DFT results

formula & space group & system & functional & result \\
\hline
Y$_3$Cu$_3$Ga & C2/m, no. 12 & - & r2SCAN meta-GGA & reflectivity at 450 nm 40 %; reflectivity at 550 nm 59 %; reflectivity at 633 nm 63 %; reflectivity at 650 nm 64 % \\
caesium hexafluorobromate (CsBrF$_6$) & R-3m, no. 166 & uniaxial strain ε = -3% along [0001] & HSE06 hybrid DFT & effective mass of electrons 1.89 m_0 \\